First-principles data

r²SCAN with HSE06 band edges predicts that a N atom occupying a C lattice site in rhombohedral tetraboron carbide (6c site (0, 0, 0.11)) has a ZPL energy for hole capture by the 0 charge state of 1.55 eV, an E_rel (h⁺ capture at q = 0) of 0.31 eV, an average vibrational quantum for hole capture by a center of charge 0 of 99 meV, a Huang–Rhys factor (lower bound) for hole capture in the 0 charge state of 3.1, a classical hole capture barrier from the configuration coordinate diagram (initial charge 0) of 1.25 eV and an emission peak energy for radiative hole capture in charge state 0 of 1.24 eV.

r2SCAN predicts that MnNdSi (P4/nmm, no. 129) has a shear modulus μ of 53 GPa and a modulus of elasticity of 129 GPa.

r²SCAN+rVV10 gives C7H9BO3 (P21/c, no. 14) a Bader partial charge averaged over C sites of 0.01 e, a Bader partial charge averaged over H sites of 0.18 e, a Bader partial charge averaged over B sites of 2.30 e and a Bader partial charge averaged over O sites of -1.35 e.

HISS gives a (1 0 0) slab of La2O2Pd (I4/mmm, no. 139) (t_film = 7.9 Å) a calculated VBM–CBM gap of 0.51 eV.

r2SCAN predicts that a neutral Ni vacancy in full-Heusler Ni2HfSn (Fm-3m) (Ni-rich) has an unrelaxed defect formation energy of 0.42 eV and a net moment change of 0.0 μB.

r2SCAN gives Ca2SnGe2 (P4/mbm) a minimum Ge–Ge interatomic distance of 2.50 Å, a nearest-neighbour Sn–Ge distance of 2.96 Å and a nearest-neighbour Ca–Ge distance of 3.09 Å.

r2SCAN predicts that CaPt2Y (Pmn21, no. 31) has an E_form of -1.17 eV/atom.

r²SCAN+U gives Sr2NbWO6 (Fm-3m) a calculated Eg (direct) of 1.23 eV and a calculated Eg (with SOC) of 0.56 eV.

r2SCAN predicts that antifluorite lithium sulphide has a Frohlich constant for electrons of 1.34, a polaronic binding energy of a conduction electron of 79 meV, a polaron-renormalized electron effective mass of 0.51 m_e, an αh of 2.38, a polaron binding energy Ep (holes) of 143 meV and a polaron mass for holes of 2.1 m_e.

r2SCAN predicts that AlAsIn2P2 (P-3m1, no. 164) has a cell volume per atom of 19.9 Å3/atom.

r²SCAN+rVV10 predicts that the 121Sb Mössbauer spectrum of La6PdSb2 (P-62m) has an isomer shift at Sb nuclei (InSb standard) of 1.27 mm/s.

r2SCAN predicts that Ni14SnTi (P4/mmm, no. 123) has a titanium electric field gradient (Vzz) of -1.98 ×10²¹ V/m², a titanium electric field gradient (EFG) asymmetry parameter of 0.00, a modulus of the titanium nuclear quadrupole coupling e²Qq/h of 11.8 MHz, a highest Ti NQR frequency of 2.54 MHz, a tin electric field gradient (Vzz) of 2.51 ×10²¹ V/m² and a tin electric field gradient (EFG) asymmetry parameter of 0.00.

r2SCAN predicts that Y5Ge3C (P63/mcm) has an unscreened plasma frequency of 1.89 eV, a Fermi velocity vF (rms) of 2.09 ×10⁵ m/s, an electrical resistivity times electron MFP of 31.5 ×10⁻¹⁶ Ω m², a minimum unscreened plasma frequency of 1.11 eV, a maximum plasma energy ħω_p of 2.88 eV and a ρλ along the most favorable axis of 14.7 ×10⁻¹⁶ Ω m².

GLLB-SC gives Ca2O8Si3 (C2/m, no. 12) (+1% equibiaxial strain in (001), other strain components zero) a calculated VBM–CBM gap of 8.11 eV.

r²SCAN with HSE06 band edges predicts that a vacant Ca site in AgCaS3Sc (P21/m, no. 11) (remark: further charges may be stable) has a ZPL energy for electron capture by the +2 charge state of 1.00 eV and a reorganisation energy λ for electron capture by a centre of charge +2 of 1.15 eV.

r2SCAN predicts that HfMgPd3 (Cm, no. 8) has a Fermi-level DOS projected onto Hf 5d orbitals (per eV per Hf atom) of 0.99 and a Fermi-level DOS projected onto Pd 4d orbitals (per eV per Pd atom) of 0.16.

r2SCAN gives TiMoRe2 (Fm-3m) an ωp,mid/ωp,max (principal values) of 1, a flat-surface absorptance averaged over the solar spectrum of 36 %, a T_vis (daylight, 10 nm thick film) of 16 %, a plasmonic figure of merit −ε′/ε″ at 633 nm of 0.04, a 633 nm reflectivity of 59 % and an absolute reflectance anisotropy between polarizations at 633 nm of 0 points.

HSE06 gives a Cd atom occupying a Ga lattice site next to a H interstitial in zinc-blende gallium(III) phosphide a metastable (-1/-2) thermodynamic transition level above the valence band edge of 1.56 eV and a metastable (-1/-2) thermodynamic transition level below the conduction band edge of 0.68 eV.

r2SCAN predicts that a (0 1 0) slab of BeSe2Zn (Pna21, no. 33) (terminated by Se over ZnBe, pattern: 1 of 2 that end so) has a shift of the outer Se atoms toward the vacuum, relative to the slab midplane of 0.12 Å.

r²SCAN+rVV10 predicts that Tl3Nd2SmSe6 (C2/m) has an effective mass of electrons along the crystallographic a axis of 0.50 m_e, an electron effective mass me* along the b direction of 0.51 m_e and an effective electron mass along c* of 4.7 m_e.

r²SCANh predicts that Ge23MnO48 (C2, no. 5) has a calculated VBM–CBM gap of 2.62 eV.

r2SCAN gives B2BiFO4 (P32, no. 145) (remark: signs depend on the cell's orientation) an ionic contribution to the electro-optic coefficient r33 of 3.35 pm/V, an ionic contribution to the electro-optic coefficient r22 of 1.31 pm/V, an ionic contribution to the electro-optic coefficient r51 of 1.34 pm/V, an ionic contribution to the electro-optic coefficient r13 of 1.30 pm/V, an ionic contribution to the electro-optic coefficient r41 of -0.11 pm/V and an ionic contribution to the electro-optic coefficient r11 of 0.12 pm/V.

HSE06 gives a Fe atom occupying a Hf site in Hf16.67O66.67Si16.67 glass (remark: this method missed its lab check; a learned potential made the glass) a standard deviation of the site distribution of vertical levels for the +1 to 0 transition, referenced to the valence band top of 0.81 eV, a standard deviation of the site distribution of vertical levels for the 0 to -1 transition, referenced to the valence band top of 0.37 eV, a standard deviation of the site distribution of vertical levels for the -1 to -2 transition, referenced to the valence band top of 0.36 eV, a standard deviation of the site distribution of vertical levels for the -2 to -1 transition, referenced to the valence band top of 0.68 eV and a standard deviation of the site distribution of vertical levels for the -3 to -2 transition, referenced to the valence band top of 0.70 eV.

r²SCAN+rVV10 predicts that BiLa6P2Te3 (C2/m, no. 12) has a cell volume per atom of 32.1 Å3/atom.

r2SCAN predicts that Sr2Cu3AuAl4 (P-4m2) has a reflectance (λ = 450 nm) of 63 %, a reflectance (λ = 550 nm) of 67 %, a reflectance (λ = 633 nm) of 72 % and a reflectance (λ = 650 nm) of 71 %.

r2SCAN predicts that a (0 0 1) slab of CaO8P2SnSr (P21/m, no. 11) (terminated by Sn over O) has a surface formation energy of 0.08 J/m^2.

r2SCAN gives Pt9SnZn2 (P4/mmm, no. 123) a ρλ product along the least favorable axis of 16.8 ×10⁻¹⁶ Ω m².

PET-OMat-S (machine-learned potential) predicts that Pd2Tl3 (P-3m1, no. 164) (-1.6% equibiaxial strain in (10-10)) has a cell volume per atom of 22.9 Å3/atom.

r²SCAN+rVV10 predicts that Ba2BiSbO6 (0001)/PbI2 (0001) [4H polytype] has a W_sep of 0.21 J/m^2 and a closest atomic contact across the interface of 3.55 Å.

r2SCAN predicts that Ir2Nd5 (C2/c, no. 15) has a ħω_p of 2.1 eV, a square root of the mean-square Fermi velocity of 0.23 ×10⁶ m/s, a total density of states at EF (spin up + spin down) of 0.92 per eV per atom, a λep of 0.76, a λtr of 0.75 and a phonon energy ħω where cumulative λtr(ω) reaches λtr/2 of 7.2 meV.

r²SCAN+rVV10 predicts that InNi4Sn7 (Amm2, no. 38) has a calculated VBM–CBM gap of 0.00 eV.

r²SCAN with hybrid band edges predicts that amorphous Zr0.6Si0.4O2 on monolayer WS2 (remark: a learned potential made the glass; this method failed its lab check) has a conduction band offset (CBO, barrier for electrons) of 1.64 eV and a valence band offset (VBO, barrier for holes) of 2.997 eV.